We ran DFT-r2SCAN on CmSiO4 [I4_1/amd, #141] and found that its ρλ along the worst axis is 65.9 ×10⁻¹⁶ Ω m² and its transport spin polarization is 100 %.
Measurements on NiSe (R3m) find a density of 7.114 g/cm³ (γ, millerite type, powder, X-ray). We ran DFT-r2SCAN on millerite-type NiSe and found that its shear elastic modulus is 51.3 GPa, its E is 125 GPa, its ν is 0.22, its density is 7.12 g/cc, its hydrostatic bulk modulus is 73.7 GPa and its universal elastic anisotropy index is 0.26.